DFT results

Calculations on BiPt₂O₄ in I4₁/a with r²SCAN yield a real permittivity ε′ at 633 nm of 4.4 and an ε2 at 633 nm of 3.9. Calculations on Ti₂Mo in I4/mmm with r²SCAN yield a real permittivity ε′ at 633 nm of 1.1 and an ε2 at 633 nm of 27. Calculations on HfMoC₂ in R3m with r²SCAN yield a real permittivity ε′ at 633 nm of 31 and an ε2 at 633 nm of 20. With r²SCAN, we obtain for CuHf₂S₄ in Fd3̄m a real permittivity ε′ at 633 nm of 12 and an ε2 at 633 nm of 3.8. Calculations on Ba₃O₂F in Immm with r²SCAN yield a real permittivity ε′ at 633 nm of -0.74 and an ε2 at 633 nm of 0.31. With r2SCAN+rVV10, we obtain for Ba₂AgZn₃Bi₄ in P4̄m2 a real permittivity ε′ at 633 nm of 7.6 and an ε2 at 633 nm of 20. With r²SCAN, we obtain for LaPtAuAl₅ in Imm2 a real permittivity ε′ at 633 nm of 4.2 and an ε2 at 633 nm of 28. Calculations on Cu8Si in I4/mmm with r²SCAN yield a real permittivity ε′ at 633 nm of -14 and an ε2 at 633 nm of 6.3. With r2SCAN+rVV10, we obtain for Sr₄LaY₃Te₈ in R3̄m a real permittivity ε′ at 633 nm of 2.4 and an ε2 at 633 nm of 1.9. Calculations on HfRh2P2 in P-3m1 with r²SCAN yield a real permittivity ε′ at 633 nm of 0.82 and an ε2 at 633 nm of 13. Calculations on CaIr₅P₂ in Immm with r²SCAN yield a real permittivity ε′ at 633 nm of 8.0 and an ε2 at 633 nm of 26. Calculations on SrNbO₃ in Cmcm with r²SCAN yield a real permittivity ε′ at 633 nm of 2.4 and an ε2 at 633 nm of 0.66. With r²SCAN, we obtain for MoMn₄Zn in F4̄3m a real permittivity ε′ at 633 nm of -1.8 and an ε2 at 633 nm of 38. With r²SCAN, we obtain for AuIn₆Ge₂ in P6̄2m a real permittivity ε′ at 633 nm of -30 and an ε2 at 633 nm of 31. Calculations on PdPtAg2 in P63/mmc with r²SCAN yield a real permittivity ε′ at 633 nm of -8.1 and an ε2 at 633 nm of 15. With r²SCAN, we obtain for La₂In₅Ge in Pbam a real permittivity ε′ at 633 nm of -17 and an ε2 at 633 nm of 21. With r2SCAN+rVV10, we obtain for Rb2HgBr in Cmcm a real permittivity ε′ at 633 nm of 2.0 and an ε2 at 633 nm of 2.8. With r²SCAN, we obtain for Y2Mg3Cu2 in C2/m a real permittivity ε′ at 633 nm of -8.7 and an ε2 at 633 nm of 12. Calculations on V₅W₃ in Cmmm with r²SCAN yield a real permittivity ε′ at 633 nm of -0.14 and an ε2 at 633 nm of 25. Calculations on Zr₃Rh₂PdZnAl₂ in Amm2 with r²SCAN yield a real permittivity ε′ at 633 nm of 2.2 and an ε2 at 633 nm of 26. Calculations on BiSnSe₃ in P2₁/m with r2SCAN+rVV10 yield a real permittivity ε′ at 633 nm of 12 and an ε2 at 633 nm of 8.8. With r²SCAN, we obtain for Hf₆Zn₅Al in Immm a real permittivity ε′ at 633 nm of 4.2 and an ε2 at 633 nm of 30. Calculations on Ti2Pd3Pt in Cmmm with r²SCAN yield a real permittivity ε′ at 633 nm of 8.3 and an ε2 at 633 nm of 27. Calculations on Y₂NiGa₃ in Cm with r²SCAN yield a real permittivity ε′ at 633 nm of 1.5 and an ε2 at 633 nm of 18. With r²SCAN, we obtain for Ba2AgSn7 in P-4m2 a real permittivity ε′ at 633 nm of -4.6 and an ε2 at 633 nm of 23. Calculations on Ti₂Ir₉Zn in P4/mmm with r²SCAN yield a real permittivity ε′ at 633 nm of 7.5 and an ε2 at 633 nm of 33. With r²SCAN, we obtain for Sc₁₀Ge₄N₃ in I4/mmm a real permittivity ε′ at 633 nm of 6.9 and an ε2 at 633 nm of 9.8. Calculations on CaAg3Rh4O12 in Im-3 with r²SCAN yield a real permittivity ε′ at 633 nm of 5.8 and an ε2 at 633 nm of 11. Calculations on Ca₂ScPt₄Al₃ in P4̄m2 with r²SCAN yield a real permittivity ε′ at 633 nm of -7.8 and an ε2 at 633 nm of 12. Calculations on LaCuSn in F4̄3m with r²SCAN yield a real permittivity ε′ at 633 nm of 6.6 and an ε2 at 633 nm of 17. Calculations on Y₂CuGa in Fm3̄m with r²SCAN yield a real permittivity ε′ at 633 nm of 1.4 and an ε2 at 633 nm of 18. With r²SCAN, we obtain for Ba₂Pd₄Ga₃Sn in P4̄m2 a real permittivity ε′ at 633 nm of -12 and an ε2 at 633 nm of 13.